Simulation summary

Formula; Theory; Remark; Result
Pnma SrGd₂O₄ (100)/R-3m BaNiF₆ (11-20); r2SCAN+rVV10; -; "work of separation W_sep 0.79 J/m2; shortest distance across the interface 2.38 Å; interfacial dipole -2.75 eV"
P-1 Te₃SeO₈ (001)/P4/nmm LaOF (100); r2SCAN+rVV10; -; "work of separation W_sep 0.51 J/m2; shortest distance across the interface 1.74 Å; interfacial dipole 1.26 eV"
Pmc2₁ AlGaN₂ (100) [wurtzite (11-20)]/R-3 ZnPtF₆ (01-12); r2SCAN+rVV10; -; "work of separation W_sep 2.11 J/m2; shortest distance across the interface 1.69 Å; interfacial dipole -2.54 eV"
Ibam V₆Si₅ (110)/I4/mcm Ta₂Ni (110); r2SCAN+rVV10; -; "work of separation W_sep 5.02 J/m2; shortest distance across the interface 2.52 Å; Φ(film) − Φ(substrate) 0.97 eV"
P2₁/c Pt₅Se₄ (001)/P-1 Te₃SeO₈ (001); r2SCAN+rVV10; this method failed a lab check: work of separation; work of separation W_sep 0.32 J/m2
P6/mmm LaCu2(10-11) on P21/m MoTe2(001); r2SCAN+rVV10; -; "work of separation W_sep 1.20 J/m2; shortest distance across the interface 2.64 Å; Φ(film) − Φ(substrate) -1.61 eV"
P213 RuSi(110) on C2/m MgV2O6(001); r2SCAN+rVV10; -; "work of separation W_sep 1.24 J/m2; shortest distance across the interface 1.63 Å; interfacial dipole 0.61 eV"
R-3c Al2O3(0001) on R-3m Ba3As2O8(0001); r2SCAN+rVV10; -; "work of separation W_sep 1.48 J/m2; shortest distance across the interface 1.85 Å; interfacial dipole 2.72 eV"
P4₂/mbc SeO₂ (100)/P3₁21 GaPO₄ (0001); r2SCAN+rVV10; -; "work of separation W_sep 0.86 J/m2; shortest distance across the interface 1.88 Å; interfacial dipole -2.55 eV"
Ia-3d Gd₃Ga₅O₁₂ (110)/Fm-3m PbSe (110); r2SCAN+rVV10; -; "work of separation W_sep 1.25 J/m2; shortest distance across the interface 2.23 Å; interfacial dipole -1.22 eV"
Fm-3m SrF₂ (110)/Pm-3m CsPbCl₃ (100), coincidence cell 2; r2SCAN+rVV10; -; "work of separation W_sep 0.502 J/m2; shortest distance across the interface 2.59 Å; interfacial dipole -0.928 eV"
P63/mmc Zn(0001) on I4/m Hf5Te4(110); r2SCAN+rVV10; -; "work of separation W_sep 0.96 J/m2; shortest distance across the interface 2.85 Å; Φ(film) − Φ(substrate) 0.76 eV"
Cmcm Zr₃AlN (010)/Fm-3m Ir (110); r2SCAN+rVV10; -; "work of separation W_sep 6.07 J/m2; shortest distance across the interface 2.32 Å; Φ(film) − Φ(substrate) -0.80 eV"
Cu(111) on Ta2O5(111) (B-type pentoxide structure); r2SCAN+rVV10; this method failed a lab check: a work of adhesion's change between two substrates; "work of separation W_sep 0.90 J/m2; W_adh (upper limit 2 × metal surface energy) 0.90 J/m2; contact angle 121 °"
R-3 CaSnO₃ (01-12)/Pnma YCuS₂ (100); r2SCAN+rVV10; -; "work of separation W_sep 0.835 J/m2; shortest distance across the interface 2.08 Å; interfacial dipole -2.23 eV"
Fm-3m HgF₂ (110)/C2/c ZrMo₂O₈ (001); r2SCAN+rVV10; -; "work of separation W_sep 0.901 J/m2; shortest distance across the interface 2.05 Å; interfacial dipole -1.44 eV"